Na2UF8 (I4/mmm): theory against experiment

### Lattice constant a
| source | value | notes |
|---|---|---|
| HSE06 | 5.607 Å | calculated |
| expt. | 5.27 Å | single crystal, X-ray diffraction |

### Lattice constant c
| source | value | notes |
|---|---|---|
| HSE06 | 10.49 Å | calculated |
| expt. | 11.2 Å | single crystal, X-ray diffraction |